DFT results

Compound  Symmetry  Case  Method  Remark  Result  experimental value
Sr2CuSi2O7  P-421m  -  r²SCAN  -  ab-plane hole mass 8.8 m_0  -
AgC3N2H6S  P-1  O_{N}, 2i site at (0.4, 0.26, 0.93)  r2SCAN+rVV10 with HSE06 band edges  further charges may be stable  E_ZPL (hole capture, initial charge -1) 2.23 eV; relaxation energy for hole capture in charge state -1 0.88 eV; photoluminescence peak energy for radiative recombination of a valence-band hole with the defect in charge state -1 1.34 eV; photoluminescence linewidth at 300 K for recombination of a valence-band hole with the defect in charge state -1 0.57 eV  -
Na2Ba5Sr10Si32  P1  -  TASK  -  computed band-gap energy 1.37 eV  -
Ba4HfAs4  P42/nmc  -  HSE06  -  computed smallest direct gap 1.39 eV; computed band gap with SOC 1.28 eV; computed spin-orbit-corrected direct band-gap energy 1.29 eV  -
Ti4N5  I4/m  [110]–[001] shear strain: +1.8%  optB88-vdW  -  density of states within about 0.2 eV of the Fermi energy 0.240 states/eV per atom  -
Ta2Ir12AlGa  I4/mmm  cell parameters taken from Ta2Co12AlGa  GGA-PBEsol  -  computed band-gap energy 0.00 eV  -
Pd12ZnAl3  P4/mmm  -  r²SCAN  -  N(EF) 0.80 per eV per atom  -
Ca3Zn(SeO3)4  I41/a  -  r²SCAN  -  electron effective mass 2.60 m_0  -
Rb3TaH8  C2/c  -  r²SCAN  -  Eg (r2SCAN, no SOC) 2.85 eV  -
Sc2Si2O7  P21/c  cell parameters taken from Y2Si2O7  GGA-PBEsol  -  frequency of the lowest Γ-point optical mode (negative values denote imaginary frequencies) 71.34 1/cm; average high-frequency dielectric constant 3.583; static refractive index n(0) averaged over directions 1.893  unstrained Sc2Si2O7 (C2/m): refractive index = 1.785 (at 589 nm, middle principal value)
CsB3O5  P212121  hole transport  r2SCAN + SOC  The holes are so heavy that they may hop rather than move in bands, which the calculation assumes  absolute Seebeck coefficient S(T = 300 K) at doping level N = 1e+18 cm⁻³ 749 μV K⁻¹; absolute Seebeck coefficient S(T = 300 K) at doping level N = 1e+19 cm⁻³ 551 μV K⁻¹; absolute Seebeck coefficient S(T = 300 K) at doping level N = 1e+20 cm⁻³ 353 μV K⁻¹; absolute Seebeck coefficient S(T = 300 K) at doping level N = 1e+21 cm⁻³ 161 μV K⁻¹  -
Y6Ge2Te3Se  C2/m  -  r2SCAN+rVV10  -  bulk resistivity times mean free path along the axis where the product is largest 33.8 ×10⁻¹⁶ Ω m²  -
Ag3SbSe4  I-42m  Se 3d, reference: 2H-NbSe2, in space group 194  r²SCAN  -  EB referred to the Fermi level 53.95 eV; ΔBE 0.85 eV; core-level binding energy shift due to initial-state effects 0.52 eV; screening contribution to ΔEB 0.33 eV  -
Hf2In  P63/mmc  -  RPA on RPBE's orbitals, for r2SCAN's lowest face  -  E_surf (RPA) 1.52 J/m^2  -
Ca5GeSe6  C2/m  -  r2SCAN+rVV10  -  Ca RMS displacement per axis at 0 K 0.052 angstrom; Ge RMS displacement per axis at 0 K 0.057 angstrom; Se RMS displacement per axis at 0 K 0.044 angstrom  -
C10H4CuN5O2  P-1  -  r2SCAN+rVV10  -  Vzz at the Cu nucleus 1.66 ×10²¹ V/m²; ηQ(Cu) 0.22; abs(CQ) for Cu 8.84 MHz; highest pure quadrupole resonance frequency of copper 4.45 MHz  -
MgScPt  Cmcm  -3% (001) biaxial strain  PET-OMat-S (machine-learned potential)  -  atomic volume 18.4 Å³/atom  -
CaMg3Zn  P21/m  -  r²SCAN  -  lightness in the CIE L*a*b* color space 90; CIELAB a* 0.00; b* value 1; C* (CIELAB color) 1  -
Cs2AgSb  Cmcm  -  r2SCAN+rVV10 shifted to the HSE06 gap  -  computed E_onset − Eg 0.22 eV; E_onset (direct absorption, α = 10/μm) 2.24 eV; α at 589 nm (direct transitions only) 3.1 per μm; ideal solar conversion efficiency of a 0.5 micron thick PV cell without phonon-assisted absorption 22.7 %  -
I4/mcm W2B(001) on Cmce BaB2Se6(001)  -  -  r2SCAN+rVV10 with HSE06 band edges  this method failed a lab check: a barrier's change between two metals on one substrate  Schottky barrier to the conduction band 0.79 eV; Schottky barrier to the valence band 1.80 eV  -
LaYPdAu  Amm2  -  r²SCAN  -  lightness in the CIE L*a*b* color space 74; CIELAB a* -2; b* value 3; C* (CIELAB color) 4  -
Sn3GeS4  R3  -  r2SCANh  -  atomic volume 24.9 Å³/atom  -
Ba4P2Se  I41/amd  -  r2SCAN+rVV10  -  distance to the convex hull 86 meV/atom; cohesive energy per atom 4.17 eV atom⁻¹; crystal density 4.24 g cm⁻³  -
LaMg3As3  R-3  -  r2SCAN+rVV10  -  mean onsite force constant of the lanthanum atoms 103 N/m; mean onsite force constant of the magnesium atoms 85 N/m; mean onsite force constant of the arsenic atoms 111 N/m  -
Ru6GaGe  P-6m2  -  LDA  -  formation energy per atom 0.10 eV atom⁻¹  -
Pu3O5N  C2/c  -  r2SCAN+U  -  site-projected magnetic moment of N -0.47 μB  -
Ba5HfN4F2  Amm2  -  r²SCAN  -  second-order elastic constant C11 93.9 GPa; second-order elastic constant C12 46.1 GPa; second-order elastic constant C13 37.9 GPa; second-order elastic constant C22 78.8 GPa; second-order elastic constant C23 40.6 GPa; second-order elastic constant C33 119 GPa  -
Ni3Ti-type TiPd3  -  -  r²SCAN  -  second-order elastic constant C11 333 GPa; second-order elastic constant C12 138 GPa; second-order elastic constant C13 124 GPa; second-order elastic constant C33 345 GPa; second-order elastic constant C44 72.9 GPa  -
CuAuAl2Te4  I-4  -  r2SCAN+rVV10 and r2SCAN  -  electron Fröhlich coupling constant 0.151; polaron binding energy E_pol (electron) 4.0 meV; electron effective mass including polaronic renormalisation 0.12 m_0; hole Fröhlich coupling constant 0.303; hole-polaron binding energy Eb 7.9 meV; effective longitudinal optical phonon frequency 26 meV  -
KYO2  R-3m  -  r²SCAN  -  Vzz at the O nucleus 0.31 ×10²¹ V/m²; ηQ(O) 0.00; abs(CQ) for O 0.189 MHz; highest pure quadrupole resonance frequency of oxygen 0.057 MHz  -
AgAsO3  R-3  -  r2SCAN + SOC  The undoped crystal's own electrons and holes change the coefficient by 10 μV/K or more up to 10¹⁹ per cm³ at 900 K, and the second set's often at heavier doping and lower temperature too. Those values hang on the gap, and on giving electrons and holes the same relaxation time. r2SCAN usually makes a gap too narrow. HSE06 gives these bands a gap of 2.17 eV  a-axis Seebeck coefficient αa (undoped, T = 600 K) -649 μV K⁻¹; a-axis Seebeck coefficient αa (undoped, T = 900 K) -443 μV K⁻¹; Seebeck tensor component Scc at 600 K without doping -460 μV K⁻¹; Seebeck tensor component Scc at 900 K without doping -321 μV K⁻¹  -
Ti3NbC2N2  R3m  S_{C} (next to 6 Ti), substituted fraction x = 1/8  SevenNet-l3i5 (machine-learned potential)  -  substitution energy -0.69 eV  -